| compound | space group | system | theory | result |
|---|---|---|---|---|
| Co3 Ni2 Y1 | No. 191 | parallel spins | PBEsol | density of states within about 0.2 eV of the Fermi level 1.259 states/eV per atom; spin polarisation near the Fermi level -64.70 %; largest spin moment on one atom 1.431 μB |
| V1 W3 | No. 65 | - | HISS | density of states within about 0.2 eV of the Fermi level 0.344 states/eV per atom; mean Fermi velocity 7.013 10⁵ m/s |
| C3 Ga2 V5 | No. 166 | - | PBEsol | density of states within about 0.2 eV of the Fermi level 0.517 states/eV per atom |
| Ru1 Si1 Zr1 | No. 189 | +4.5% [11-20] uniaxial strain | TM | density of states within about 0.2 eV of the Fermi level 0.512 states/eV per atom; energy relative to the unstrained cell 25.02 meV/atom; uniaxial stress, positive in tension 11.01 GPa |
| Pt2 W1 | - | (010)-oriented film, around 8 angstroms thick, outermost platinum swapped out for iridium | r2SCAN | density of states within about 0.2 eV of the Fermi level 1.107 states/eV per atom |
| SrIrRhO6 | P312 | - | AM05 | density of states within about 0.2 eV of the Fermi level 0.842 states/eV per atom; spin polarisation near the Fermi level 16.40 %; largest spin moment on one atom 0.482 μB |
| Al5N3As2 | I4/mmm | - | SOGGA | density of states within about 0.2 eV of the Fermi level 0.181 states/eV per atom |
| Ca1 Ni1 Ru1 Si2(100) surface | No. 119 | 5.9 Å thick film | PBEsol | density of states within about 0.2 eV of the Fermi level 0.647 states/eV per atom |
| Ag4 Ca1 Mg2 Sr1 | No. 25 | +1.2% isotropic strain within the (010) plane | PBEsol | density of states within about 0.2 eV of the Fermi level 0.454 states/eV per atom; energy relative to the unstrained cell 1.329 meV/atom; mean in-plane stress, positive in tension 0.853 GPa |
| Ge2 Nb2 Ta1(100) surface | No. 127 | 3.4 Å thick film | HSEsol | density of states within about 0.2 eV of the Fermi level 0.683 states/eV per atom |
| Pd3 Pt2 | No. 139 | +1% isotropic strain within the (110) plane | r2SCAN-L | density of states within about 0.2 eV of the Fermi level 2.019 states/eV per atom; energy relative to the unstrained cell 1.304 meV/atom; mean in-plane stress, positive in tension 1.342 GPa |
| α-Sn | Fd-3m | at 0.5 GPa | LDA | density of states within about 0.2 eV of the Fermi level 0.057 states/eV per atom |
| As4 La5 Sb1 | No. 139 | (001)-plane biaxial strain: +1.5%, cell clamped out of plane | r2SCAN | density of states within about 0.2 eV of the Fermi level 0.045 states/eV per atom; energy relative to the unstrained cell 6.876 meV/atom; mean in-plane stress, positive in tension 2.333 GPa |
| Co1 Ti2 | - | (001)-oriented film, approx. thickness: 10 Å, orientation: {100} (parent cubic basis), substitution: Zr for outermost Ti | PBEsol+SOC | density of states within about 0.2 eV of the Fermi level 1.125 states/eV per atom; largest spin moment on one atom 0.821 μB; largest orbital moment on one atom, in size 0.038 μB |
| Ru2 V1 Zr1 | No. 225 | - | SCAN | density of states within about 0.2 eV of the Fermi level 1.002 states/eV per atom; mean Fermi velocity 2.608 10⁵ m/s |
| Cu2ZnSnSe2Te2 | C2 | +2.25% uniaxial strain along [001], other dimensions held | LDA | density of states within about 0.2 eV of the Fermi level 0.119 states/eV per atom |
| As1 Sb1 Zn1 | No. 156 | -3% isotropic strain within the (0001) plane | LAK | density of states within about 0.2 eV of the Fermi level 0.326 states/eV per atom; mean Fermi velocity 10.36 10⁵ m/s |
| Cs2IrCl4IBr | I4mm | - | PBEsol | density of states within about 0.2 eV of the Fermi level 0.866 states/eV per atom; spin polarisation near the Fermi level -53.60 %; largest spin moment on one atom 0.519 μB |
| In4NAsBi2 | P3m1 | - | PBEsol | density of states within about 0.2 eV of the Fermi level 0.361 states/eV per atom |
| Ag2 Ca1 Ge1 S4 | No. 121 | - | LDA | density of states within about 0.2 eV of the Fermi level 0.012 states/eV per atom |
| Co2AlSi2 | P-3m1 | - | PBEsol | density of states within about 0.2 eV of the Fermi level 0.294 states/eV per atom |
| F3 Ga1 Nb1 | No. 221 | - | SCAN | density of states within about 0.2 eV of the Fermi level 1.301 states/eV per atom |
| Al1 Co1 Mo1 W1 | No. 216 | - | r2SCAN | density of states within about 0.2 eV of the Fermi level 0.174 states/eV per atom; mean Fermi velocity 3.057 10⁵ m/s |
| As1 Au1 C2 Ti4 | No. 187 | - | revTPSS | density of states within about 0.2 eV of the Fermi level 0.723 states/eV per atom |
| Ni4 Ta3 | No. 139 | - | PBEsol | density of states within about 0.2 eV of the Fermi level 0.514 states/eV per atom |
| Ga2 Hf1 Ir2 Mg2 Zr1 | No. 115 | - | PBEsol+SOC | density of states within about 0.2 eV of the Fermi level 0.425 states/eV per atom |
| ZrScC4 | P6/mmm | on the lattice of ZrScB4 | PBEsol | density of states within about 0.2 eV of the Fermi level 0.370 states/eV per atom |
| Al2 C2 Ta1 Ti3 | No. 156 | - | r2SCAN+D3(BJ)-ATM+SOC | density of states within about 0.2 eV of the Fermi level 0.339 states/eV per atom |
| Br5 Cs2 I1 Mo1 | No. 107 | using the Rb2MoBr5I cell parameters | LDA | density of states within about 0.2 eV of the Fermi level 0.637 states/eV per atom; spin polarisation near the Fermi level 100 %; largest spin moment on one atom 1.600 μB |
| Mg2 O1 Sc6 | No. 225 | -2.4% isotropic strain within the (001) plane | r2SCAN | density of states within about 0.2 eV of the Fermi level 0.978 states/eV per atom; energy relative to the unstrained cell 8.419 meV/atom; mean in-plane stress, positive in tension -2.827 GPa |
| Ir2 Ru1 | No. 164 | - | HSE06 | density of states within about 0.2 eV of the Fermi level 0.641 states/eV per atom; mean Fermi velocity 8.667 10⁵ m/s |
| Co1 La1 Si2 | No. 63 | - | HSE12s | density of states within about 0.2 eV of the Fermi level 0.223 states/eV per atom; spin polarisation near the Fermi level -9.61 %; largest spin moment on one atom 1.970 μB |